Computed values

KAgCa2Cl6 [Pmmn]
functional: r2SCAN+rVV10
magnetic moment per formula unit: 0.00 μB